Computed values

CrTi2VC4 (C2/m) / MACE-MPA-0 (machine-learned potential) / unit cell volume (Z = 2): 147.0 Å³ / volume per atom: 9.189 Å³
monoclinic RaHfSe3 (C2/m) / r2SCAN+rVV10 / unit-cell volume (20 atoms): 580.6 Å³ / volume per atom: 29.03 Å³
Pt4Zn3Ga3 (P2/m) / DFT-PBE / volume of the unit cell (Z = 1): 167.0 Å³
trigonal RbMnPuCl6 (P-31c) / r2SCAN+U+rVV10 / volume of the conventional unit cell: 566.6 Å³ / number of formula units Z: 2
monoclinic InSc3Al2N6 (Cm) / DFT-PBEsol / unit-cell volume (Z = 2): 294.1 Å³ / volume per atom: 12.26 Å³
tetragonal Ta3W2Ru5 (P4/mmm) / MACE-MPA-0 (machine-learned potential) / volume of the conventional unit cell: 156.0 Å³ / number of atoms in the cell: 10
tetragonal Th4SiS3 (I4/mmm) / r2SCAN+rVV10 / unit cell volume (Z = 2): 389.3 Å³
cubic NiIn2 (Fm-3m) / DFT (LDA) / cell volume V: 220.7 Å³ / number of formula units Z: 4 / volume per atom: 18.39 Å³
CdCl2 (R-3m) / r2SCAN+D3(BJ) / unit-cell volume (hexagonal axes): 222.1 Å³ / number of formula units Z: 3 / volume per atom: 24.68 Å³
hexagonal LiGaGe (P63mc) / DFT-PBEsol / unit-cell volume: 103.2 Å³ / number of formula units Z: 2 / volume per atom: 17.20 Å³
PtAg3 (Pm-3m) / DFT (r2SCAN) / unit cell volume (Z = 1): 66.68 Å³
orthorhombic FePtNi2 (Pmmm) / MACE-MPA-0 (machine-learned potential) / cell volume V (Z = 1): 50.23 Å³
BaSrAs2 (P-62m) / DFT (r2SCAN) / cell volume (12 atoms): 404.2 Å³
orthorhombic Cu2In (Cmcm) / WC / cell volume V: 179.1 Å³ / number of formula units Z: 4 / volume per atom: 14.93 Å³
Pt3PdGe2Si2 (Pm) / DFT-PBE / volume of the conventional unit cell: 129.2 Å³ / number of atoms in the cell: 8
tetragonal Cs2PtI2Cl4 (I4/mmm) / r2SCAN+rVV10 / unit cell volume (18 atoms): 581.8 Å³ / volume per atom: 32.32 Å³